Simulation summary

Nb on Zr's site in Sc3In3ZrSe8 in R-3m was studied in r²SCAN+rVV10 with HSE06 band edges (remark: further charges may be stable), where its (−1/−2) CTL above the VBM equals 0.20 eV and its (−1/−2) CTL below the CBM equals 0.10 eV.
rhombohedral BaPd<sub>2</sub>Au in R-3m, rhombohedral was studied in r²SCAN, where its elastic tensor component C<sub>11</sub> equals 136 GPa, its elastic tensor component C<sub>12</sub> equals 71.6 GPa, its elastic tensor component C<sub>13</sub> equals 61.7 GPa, its elastic tensor component C<sub>33</sub> equals 155 GPa, its elastic tensor component C<sub>44</sub> equals 28.5 GPa and its elastic tensor component C<sub>14</sub> equals 6.7 GPa.
Within r²SCAN, orthorhombic Mn<sub>3</sub>Sn in Pmmn, orthorhombic is found to have a N(E<sub>F</sub>) of 0.70 per eV per atom.
Within PBEsol, Hf4NbCrN6 in Amm2 (remark: doubtful: two programs disagree under PBEsol) is found to have a net spin moment of 0.22 μ_B/atom.
Within r²SCAN, monoclinic La<sub>5</sub>V<sub>2</sub>O<sub>12</sub> in C2/m, monoclinic (↑↓↑↓ spin stacking of (110) planes) is found to have a maximum site-projected spin moment of 0.892 Bohr magnetons.
Within r²SCAN+U shifted to the HSE06 gap, trigonal SrZnMnF<sub>6</sub> in P312, trigonal is found to have a long-wavelength index of refraction of 1.46, an electronic dielectric constant of 2.12, a real part of the complex refractive index at 589 nm of 1.46, a long-wavelength Δn of 0.010, a refractive-index anisotropy at 589 nm of 0.011 and a constringence of 84.
ilmenite FeTiO3 in R-3 was studied in PBE+U, where its G (polycrystalline average) equals 57.0 GPa, its Young's modulus of a randomly oriented polycrystal equals 153 GPa and its Poisson's ratio of a randomly oriented polycrystal equals 0.343.
A (001)-oriented surface of tetragonal LiAlH<sub>4</sub> (lithium aluminum hydride) in I4<sub>1</sub>/a, tetragonal (10.4 Å thick film) was studied in HSE06, where its γ<sub>surf</sub> equals 0.12 J m⁻².
Sr in dilute solid solution in tetragonal HoMn<sub>4</sub>Al<sub>8</sub> in I4/mmm, tetragonal was studied in r²SCAN (remark: it replaces Ho), where its ΔH<sub>soln</sub> (at solute saturation) equals 0.74 eV and its change in volume on solute incorporation equals 10.7 Å³ per solute atom.
Within PET-OMat-S (machine-learned potential), V2NbGa2 in P4/mbm is found to have a lowest ω<sub>opt</sub>(Γ) (< 0 if imaginary) of 84.82 cm-1.
Within r²SCAN, Ca5Sn4 in Pnma is found to have a mean atomic volume of 31.0 Å^3/atom.
Within r²SCAN, tetragonal Y<sub>2</sub>RuIr<sub>3</sub>Ge<sub>4</sub> in P-4m2, tetragonal is found to have a d<sub>NN</sub>(Ir–Ge) of 2.42 angstrom, a d<sub>NN</sub>(Ru–Ge) of 2.46 angstrom and a d<sub>NN</sub>(Y–Ge) of 3.24 angstrom.